EAM (force field) gives Mo₃WPt₈ (C2/m) a conventional cell volume of 373.6 Å³ and a number of formula units Z of 2.
SevenNet-l3i5 (machine-learned potential) predicts that ordered Sc₃Bi₂Se₀.₅S₀.₅ (C2/m) has a conventional cell volume of 584.6 Å³ and a number of atoms in the cell of 24.
DFT-PBEsol predicts that CdZn2P2 (P-42m) has a conventional cell volume of 194.4 Å³ and a number of formula units Z of 2.
DFT (r2SCAN) gives LiSr2CuSb2 (P-6m2) a conventional cell volume of 162.1 Å³ and a number of formula units Z of 1.
r²SCAN+rVV10 gives thortveitite-type calcium pyroarsenate a conventional cell volume of 313.3 Å³ and a number of formula units Z of 2.
DFT-PBEsol gives Li₃Cu (Pmm2) (remark: doubtful: two programs disagree under PBEsol) a conventional cell volume of 58.30 Å³ and a number of formula units Z of 1.
PW91 predicts that MnFeNi2 (Pmmm) has a conventional cell volume of 45.99 Å³ and a number of formula units Z of 1.
PET-OMAD-S (machine-learned potential) predicts that HfTiV10 (C2/m) has a conventional cell volume of 333.0 Å³, a number of atoms in the cell of 24 and a volume per atom of 13.88 Å³.